Computed values

Ba2LaFe3O9 (P4/mmm), (110) surface by DFT (r2SCAN) -> surface ionization potential 4.88 eV
tetragonal beryllium hypophosphite(001) (P4₁2₁2), H termination above P, from the bulk band edges by hybrid DFT (HSE06) -> surface ionization potential 7.20 eV
monoclinic InGaAl₂O₆(001) (C2/c), 10.4 Å film by HSE12s+SOC -> surface ionization potential 8.21 eV
FeSeS (Pmn21), (101) surface, ending in Se over Fe, from the bulk band edges by DFT (r2SCAN) -> surface ionization potential 5.02 eV